Computed values

Be<sub>4</sub>N<sub>2</sub>S in Fd-3m
functional: DFT-r2SCAN
total spin moment: 0.00 μB/formula unit

NaCl-type YS
functional: DFT-r2SCAN
total spin moment: 0.00 μB/formula unit

SiMnSe<sub>4</sub> in C2/m
functional: optB86b-vdW
remark: another spin order may be lower
total spin moment: 2.79 μB/formula unit

NiRuAl<sub>2</sub> in Fm-3m
functional: DFT-r2SCAN
total spin moment: 0.00 μB/formula unit

Fe5Pd5Pt2 in C2/m
functional: DFT-r2SCAN
total spin moment: 18.15 μB/formula unit

Mn<sub>4</sub>WIn<sub>3</sub> in P4/mmm
functional: MS-B86bl
remark: another spin order may be lower
total spin moment: 10.71 μB/formula unit

CsCu<sub>4</sub>Cl<sub>7</sub> in Pmn2<sub>1</sub>
functional: r²SCAN+U+rVV10
total spin moment: 2.00 μB/formula unit

C<sub>16</sub>H<sub>24</sub>I<sub>4</sub>CuN<sub>2</sub> in C2
functional: N12
remark: another spin order may be lower
total spin moment: 1.00 μB/formula unit

MoSnO<sub>2</sub> in C2/m
functional: LDA+U
total spin moment: 0.00 μB/formula unit

Sc<sub>6</sub>CoNiIn<sub>4</sub> in I4/mmm
functional: DFT-PBEsol
remark: another spin order may be lower
total spin moment: 0.60 μB/formula unit

2H ε-GaSe
functional: vdW-DF3-opt2
total spin moment: 0.00 μB/formula unit

SrV<sub>2</sub>O<sub>6</sub> in Pbcn
functional: DFT-r2SCAN
total spin moment: 0.00 μB/formula unit

Na<sub>2</sub>CoRuO<sub>4</sub> in C2/m
functional: DFT-r2SCAN
remark: another spin order may be lower
total spin moment: 5.00 μB/formula unit

NaMn<sub>2</sub>F<sub>6</sub> in P2<sub>1</sub>/c
functional: DFT-r2SCAN
total spin moment: 9.0 μB/formula unit

Cd<sub>3</sub>BeS<sub>4</sub> in I-42m
functional: DFT-r2SCAN
total spin moment: 0.00 μB/formula unit

LaYPt<sub>2</sub>Si<sub>2</sub> in P-6m2
functional: DFT-r2SCAN
total spin moment: 0.00 μB/formula unit